formula, space group, theory, cell volume (3 atoms) [Å³]
trigonal titania, "P3̄m1, No. 164", DFT (r2SCAN), 36.45